[r2SCAN] hexagonal Li2CuAs (P63/mmc, No. 194): atomic volume = 14.8 Å^3/atom
[r²SCAN+U+rVV10] trigonal CsInVCl6 (P312, No. 149): atomic volume = 31.5 Å^3/atom
[r2SCAN] orthorhombic Mg6Pt5 (Cmmm, No. 65): atomic volume = 16.7 Å^3/atom
[HSE06] monoclinic Ba2YZrO6 (C2/m, No. 12): atomic volume = 15.8 Å^3/atom